Calculated properties

Zr2Co2NiIr in C2/m, #12; r2SCAN; ⟨d⟩ from the Ir site to its 6 NNs: 2.509 angstrom